Calculated properties

Q: What does r2SCAN+rVV10 give for CsCl2 (No. 139)?
A: The distance to the next valence band is 0.12 eV.

Task: estimate the DFT-r2SCAN result for ZnGe(PO4)2 (No. 12).
Answer: distance to the next valence band 0.55 eV

Q: What does r2SCAN+rVV10 give for K2Cu2HgBr6 (C2/m)?
A: The distance to the next valence band is 0.10 eV.

Q: What does DFT-r2SCAN give for PtSe (No. 131)?
A: The distance to the next valence band is 0.00 eV.

Task: estimate the r2SCAN+rVV10 result for Sn3(P2O7)2 (No. 2).
Answer: distance to the next valence band 0.42 eV

Q: What does r2SCAN+rVV10 give for Zn3PI2Br (No. 6)?
A: The distance to the next valence band is 0.18 eV.

Task: estimate the r2SCAN+rVV10 result for CsNa3I4 (No. 65).
Answer: distance to the next valence band 0.00 eV

Task: estimate the DFT-r2SCAN result for Ca2WO5 (C2).
Answer: distance to the next valence band 0.27 eV